Calculated properties

r2SCAN+rVV10 with HSE06 band edges predicts that tetragonal BaO2(001) with a cubic SrO(100) overlayer has a valence offset (film less substrate) of -0.258 eV and a conduction offset (film less substrate) of 0.660 eV.
r2SCAN+rVV10 gives triclinic BaSc2Se4O12 [#2] a density of 4.17 g/cm³, an energy above competing phases of -23 meV/atom and a cohesive energy of 4.96 eV/atom.
r²SCAN gives orthorhombic Pt5CaSb2 [#71] a mean Bader basin volume (Ca) of 14.0 Å³, a mean Bader basin volume (Pt) of 21.1 Å³ and a mean Bader basin volume (Sb) of 18.6 Å³.
r2SCAN with HSE06 band edges predicts that the O self-interstitial (O_i) in orthorhombic Sr2GeO4 (strontium orthogermanate) [#70] has a transition level above valence band (-1/-2) of 3.87 eV and a transition level below conduction band (-1/-2) of 1.36 eV.
r2SCAN+rVV10 predicts that triclinic NiEr6I10 [#2] has an electron mass (at 9° from b) of 0.58 m_e, an electron mass (at 9° from [10−1]) of 0.61 m_e and an electron mass (at 26° from [111]) of 1.3 m_e.
PET-MAD-S 1.6 (machine-learned potential) predicts that cubic VAu3Se4 [#215] (+0.75% isotropic strain within the (110) plane) has a lowest optical phonon at the zone centre (negative if imaginary) of 19.09 cm⁻¹.
GGA-PBEsol gives La2CuSn6 [Amm2] a formation energy of -0.5 eV per atom.
r²SCAN gives ScNi2B2 [I4/mmm] a magnetic moment of 0.1 μB per atom.